DFT results

* CaF2-type CoSi2: LDA reflectivity at 58.4 nm (TDDFT) 19.3 %, reflectivity at 30.4 nm (TDDFT) 0.35 %, TDDFT absorption depth at 58.4 nm 14.7 nm, TDDFT absorption depth at 30.4 nm 51.2 nm
* a-SiYON (25.6 at.% Si, 13.8 at.% Y, 38.2 at.% O and 22.4 at.% N): a learned potential ρ_mass 3.680 g/cc, atomic number density 77.249 atoms/nm³, average cation CN 4.880
* KAgBr2 in P4/nmm: MACE-MPA-0+D3(BJ) (machine-learned potential) (remark: without LO-TO splitting) maximum zone-center phonon frequency (no LO-TO splitting) 176 1/cm
* BaHOI in P63mc: PBEsol (remark: without LO-TO splitting) maximum zone-center phonon frequency (no LO-TO splitting) 3580 1/cm
* LuRu2Sn in Fm-3m, (100) surface: r2SCAN specific surface energy 1.95 J/m²
* SrB4O7 in Pmn21: r2SCAN highest linear electro-optical (Pockels) coefficient 0.83 pm/V, maximum n³r 4.35 pm/V, largest n³r divided by the dielectric constant along the field 0.46 pm/V
* RhSbTe in P213, at 600 K: r2SCAN cubic force at classical thermal amplitudes (% of harmonic) 19, four-phonon scattering as a percentage of all scattering of heat-carrying phonons 10, coherences' conductivity κC as a percentage of total lattice thermal conductivity 3
* HfZr2Co in Cmcm: r2SCAN density of states at the Fermi energy 0.79 per eV per atom
* RhSbSe in P213, Se vacancy, in the growth that favours it most: r2SCAN with HSE06 band edges charge-state +2 formation energy (EF at the VB maximum) 1.64 eV, charge-state +1 formation energy (EF at the VB maximum) 1.97 eV, charge-state 0 formation energy (EF at the VB maximum) 2.38 eV
* CdInSbTe in R3m, negative charge carriers (e⁻): HSE06 + SOC max. power factor/τ (Seebeck magnitude ≥ 100 μV/K, T = 600 K) 2.3 ×10¹⁰ W/(m K² s), max. power factor/τ (Seebeck magnitude ≥ 100 μV/K, T = 900 K) 4.8 ×10¹⁰ W/(m K² s)
* TiNi5Sb in P4/mmm: PBEsol electron-phonon resistivity at 300 K 64.4 micro-ohm cm
* Ba4PtTi2O10 in Cmce: r2SCAN Fröhlich α (electrons) 5.05, polaron binding energy for electrons 270 meV, average ħω_LO 50 meV
* SnGeAsTe in P4/mmm: r2SCAN+rVV10 mass per unit volume 6.55 g/cc, formation energy ΔEcp relative to the most competing phases 187 meV/atom, cohesive energy Ec 3.26 eV/atom, N(EF) 0.28 per eV per atom
* a-Si:H (19 at.% H, ρ = 2.291 g/cm³): r2SCAN+rVV10 (remark: a learned potential made the glass) harmonic lattice specific heat CV at 100 K 0.306 J g⁻¹ K⁻¹, harmonic lattice specific heat CV at 150 K 0.474 J g⁻¹ K⁻¹, harmonic lattice specific heat CV at 200 K 0.609 J g⁻¹ K⁻¹, harmonic lattice specific heat CV at 250 K 0.708 J g⁻¹ K⁻¹, harmonic lattice specific heat CV at 300 K 0.779 J g⁻¹ K⁻¹, harmonic lattice specific heat CV at 400 K 0.869 J g⁻¹ K⁻¹
* Ba2Mg4Zn3Al in P-4m2: r2SCAN magnetic moment per atom 0.06 μB per atom
* Ba3InCrO6 in R-3c, temperature: 1600: PET-OMat spread in axial thermal expansivity (largest minus smallest) from 300 to 1600 K, by molecular dynamics with a foundation-model potential 4.1 ×10⁻⁶ K⁻¹
* CdSnS3 in R-3, lattice parameters set to ZnSnS3 values: r2SCAN+D3(BJ) lowest optical-branch frequency at the BZ center (negative for an imaginary mode) 49.44 1/cm
* La4SiSbSe2 in P2/m: r2SCAN+rVV10 La 5d electron count per atom (filled states) 2.0, occupied La 5d band centre relative to EF -2.66 eV, La 4f electron count per atom (filled states) 0.2, occupied La 4f band centre relative to EF -1.97 eV, Si 3p electron count per atom (filled states) 3.1, occupied Si 3p band centre relative to EF -1.26 eV
* UI2Br2 in C2/c: r2SCAN+rVV10 U spin moment magnitude (with SOC) 1.91 μB, total spin magnetic moment with spin-orbit coupling 1.90 μB per formula unit
* FeSi5 in I4/mcm, -3% biaxial strain in the (001) plane, other dimensions held: HSE06 density of states N(E) averaged over approximately EF ± 0.4 eV 0.324 states/eV per atom, strain energy 29.11 meV/atom, mean biaxial stress (tension positive) -13.33 GPa
* Ni8Ir2Zn in C2/m: r2SCAN computed Eg (with SOC) 0.00 eV
* MnPd7 in Fm-3m: r2SCAN mass per unit volume 11.13 g/cc, formation energy ΔEcp relative to the most competing phases -1 meV/atom, cohesive energy Ec 4.19 eV/atom, N(EF) 1.10 per eV per atom
* C8H16MnN6O8 in P21/c: r2SCAN+rVV10 mean Mn Bader volume 10.0 Å^3, mean C Bader volume 8.8 Å^3, mean O Bader volume 17.8 Å^3, mean N Bader volume 19.4 Å^3, mean H Bader volume 2.0 Å^3
* CsAgYCl6 in C2: r2SCAN+rVV10 cell volume per atom 33.8 Å3/atom